r2SCAN + spin-orbit coupling run on C11H14N2OS (P-1) finished: r2SCAN gap with SOC = 3.41 eV
r2SCAN + spin-orbit coupling run on AlPaTiO6 (P-31c) finished: r2SCAN gap with SOC = 3.06 eV
r2SCAN + spin-orbit coupling run on YVPt2Sn2 (Pmn21) finished: r2SCAN gap with SOC = 0.35 eV
r2SCAN + spin-orbit coupling run on Cs2IF7 (C2/c) finished: r2SCAN gap with SOC = 3.90 eV
r2SCAN + spin-orbit coupling run on Tl4Ce3S8 (R-3m) finished: r2SCAN gap with SOC = 0.18 eV
r2SCAN + spin-orbit coupling run on Li2SrZrCl8 (P-1) finished: r2SCAN gap with SOC = 3.50 eV
r2SCAN + spin-orbit coupling run on NaBaP3O6N3H3 (C2/m) finished: r2SCAN gap with SOC = 5.56 eV
r2SCAN + spin-orbit coupling run on Cs2RbNbTe4 (I-42m) finished: r2SCAN gap with SOC = 1.31 eV
r2SCAN + spin-orbit coupling run on La6Sb4O12Se3 (Fd-3m) finished: r2SCAN gap with SOC = 1.37 eV
r2SCAN + spin-orbit coupling run on K2PbThS4 (P2/m) finished: r2SCAN gap with SOC = 2.14 eV
r2SCAN + spin-orbit coupling run on Rb2CuIrCl6 (P-3m1) finished: r2SCAN gap with SOC = 1.14 eV
r2SCAN + spin-orbit coupling run on BaTeF6 (C2/m) finished: r2SCAN gap with SOC = 4.38 eV